First-principles data

GGA-PBEsol gives ordered Cd₀.₇₅Hg₀.₂₅Se [Pm, monoclinic] ((100) in-plane biaxial strain of -3.6%, no out-of-plane cell relaxation) an energy relative to the unstrained structure of 30.03 meV/atom and an average in-plane normal stress (+ tensile, − compressive) of -4.916 GPa.
DFT-LDA predicts that Mg₂SnSe₄ [Fd3̄m, cubic] ((001)-plane biaxial strain: +1.6%) has an energy relative to the unstrained structure of 2.167 meV/atom and an average in-plane normal stress (+ tensile, − compressive) of 0.942 GPa.
GFN1-xTB (tight binding) gives Pb₃SnTe₄ [C2/m, monoclinic] ((001)-plane biaxial strain: +0.5%) an energy relative to the unstrained structure of 0.611 meV/atom and an average in-plane normal stress (+ tensile, − compressive) of 0.680 GPa.
r²SCAN gives TaAsO₅ [P4/nmm, tetragonal] (-1.2% uniaxial deformation along [110]) an energy relative to the unstrained structure of 0.917 meV/atom and a tension-positive uniaxial stress of -1.907 GPa.
AM05 gives KAgO2 [C2/c] (+1% biaxial strain in the (001) plane) an energy relative to the unstrained structure of 0.574 meV/atom and an average in-plane normal stress (+ tensile, − compressive) of 0.449 GPa.
PET-OMat-S (machine-learned potential) predicts that Fe₈Ag [I4/mmm, tetragonal] ((001)-plane biaxial strain: -3.6%) has an energy relative to the unstrained structure of 13.99 meV/atom and an average in-plane normal stress (+ tensile, − compressive) of -5.276 GPa.
HSEsol gives RhPt₂Zn [Cmmm, orthorhombic] ((001)-plane biaxial strain: -1.5%) (remark: doubtful) an energy relative to the unstrained structure of 7.559 meV/atom.
r²SCAN predicts that wurtzite cadmium selenide ((101̄0)-plane biaxial strain: -0.5%) has an energy relative to the unstrained structure of 0.304 meV/atom and an average in-plane normal stress (+ tensile, − compressive) of -0.340 GPa.
PET-MAD-S 1.6 (machine-learned potential) gives Mg2HfBiO6 [R3] (+2.4% biaxial strain in the (0001) plane, other dimensions held) an energy relative to the unstrained structure of 15.20 meV/atom and an average in-plane normal stress (+ tensile, − compressive) of 8.194 GPa.
GGA-PBEsol gives SrCa₂As₂ [P3̄m1, trigonal] ((0001)-plane biaxial strain: +2.4%) an energy relative to the unstrained structure of 6.399 meV/atom and an average in-plane normal stress (+ tensile, − compressive) of 1.367 GPa.
PET-OMAD-S (machine-learned potential) gives LiCo₂SbSe₄ [I4̄2m, tetragonal] ((001)-plane biaxial strain: -0.5%) an energy relative to the unstrained structure of 0.114 meV/atom and an average in-plane normal stress (+ tensile, − compressive) of -0.171 GPa.
GFN1-xTB (tight binding) predicts that Ge3Si2C [Cm] (+2% biaxial strain in the (001) plane) has an energy relative to the unstrained structure of 7.868 meV/atom and an average in-plane normal stress (+ tensile, − compressive) of 3.335 GPa.
PET-MAD-S 1.6 (machine-learned potential) predicts that Ir4PdAuZn6 [I4/mmm] (+1% uniaxial strain along [001]) has an energy relative to the unstrained structure of 0.584 meV/atom and a tension-positive uniaxial stress of 1.296 GPa.
r²SCAN predicts that tetragonal barium metaplumbate ((100)-plane biaxial strain: +1%) has an energy relative to the unstrained structure of 1.983 meV/atom and an average in-plane normal stress (+ tensile, − compressive) of 1.974 GPa.
GGA-PBEsol gives niobium diarsenide [C2/m, monoclinic] ((100)-plane biaxial strain: -1%) an energy relative to the unstrained structure of 3.210 meV/atom and an average in-plane normal stress (+ tensile, − compressive) of -2.789 GPa.
r²SCAN predicts that Cd2ZnS2Te [P3m1] (+0.75% uniaxial strain along [1-100]) has an energy relative to the unstrained structure of 0.189 meV/atom and a tension-positive uniaxial stress of 0.358 GPa.